Within HSE06 hybrid DFT, Sc_Hf in monoclinic HfO2 (remark: the host may rearrange around Sc_Hf(+1); shallow levels aren't counted) is found to have a most positive stable charge state of 1 e.
Within HSE06 hybrid DFT, a Li_Zn-Li_Zn pair in ZnSe (remark: shallow levels aren't counted) is found to have a most positive stable charge state of 0 e and a lowest charge at which the defect is stable of -2 e.
Within HSE06 hybrid DFT, a Vac_O-Vac_O pair in argutite (GeO2) (remark: v_O–v_O(+4) may not be converged; shallow levels aren't counted) is found to have a most positive stable charge state of 4 e.
Within HSE06 hybrid DFT, F on O's site next to interstitial H in β-Ga2O3 (C2/m) (remark: shallow levels aren't counted) is found to have a most positive stable charge state of 2 e and a lowest charge at which the defect is stable of 0 e.